Simulation summary

Calculations on monoclinic AgAuBiSe$_{3}$ in #11 with r2SCAN+rVV10 yield an interband imaginary permittivity ε″ at 3 eV of 20 and an interband imaginary permittivity ε″ at 5 eV of 5.1.

With r2SCAN, we obtain for rhombohedral Au$_{2}$Mg$_{2}$SrZn$_{2}$ in #166 an interband imaginary permittivity ε″ at 0.5 eV of 58, an interband imaginary permittivity ε″ at 0.75 eV of 29, an interband imaginary permittivity ε″ at 1 eV of 23, an interband imaginary permittivity ε″ at 1.25 eV of 25, an interband imaginary permittivity ε″ at 1.5 eV of 12 and an interband imaginary permittivity ε″ at 2 eV of 6.6.

Calculations on monoclinic AuPd$_{4}$Sb in #12 with r2SCAN yield an interband imaginary permittivity ε″ at 0.5 eV of 66, an interband imaginary permittivity ε″ at 0.75 eV of 44, an interband imaginary permittivity ε″ at 1 eV of 34, an interband imaginary permittivity ε″ at 1.25 eV of 30, an interband imaginary permittivity ε″ at 1.5 eV of 27 and an interband imaginary permittivity ε″ at 2 eV of 17.

With r2SCAN, we obtain for tetragonal Fe$_{2}$PdRh$_{3}$ in #123 an interband imaginary permittivity ε″ at 3 eV of 20 and an interband imaginary permittivity ε″ at 5 eV of 6.1.

With r2SCAN, we obtain for Sc4TaRh5 in P4/mmm an interband imaginary permittivity ε″ at 0.5 eV of 105, an interband imaginary permittivity ε″ at 0.75 eV of 52, an interband imaginary permittivity ε″ at 1 eV of 34, an interband imaginary permittivity ε″ at 1.25 eV of 20, an interband imaginary permittivity ε″ at 1.5 eV of 16 and an interband imaginary permittivity ε″ at 2 eV of 10.

With r2SCAN, we obtain for hexagonal Ag$_{6}$La$_{2}$Pd$_{3}$ in #189 an interband imaginary permittivity ε″ at 0.5 eV of 90, an interband imaginary permittivity ε″ at 0.75 eV of 55, an interband imaginary permittivity ε″ at 1 eV of 31, an interband imaginary permittivity ε″ at 1.25 eV of 23, an interband imaginary permittivity ε″ at 1.5 eV of 20 and an interband imaginary permittivity ε″ at 2 eV of 12.

With r2SCAN, we obtain for tetragonal Al$_{5}$CaIr in #123 an interband imaginary permittivity ε″ at 3 eV of 11 and an interband imaginary permittivity ε″ at 5 eV of 11.

With r2SCAN, we obtain for rhombohedral CoFe$_{6}$Ge in #166 an interband imaginary permittivity ε″ at 3 eV of 13 and an interband imaginary permittivity ε″ at 5 eV of 6.4.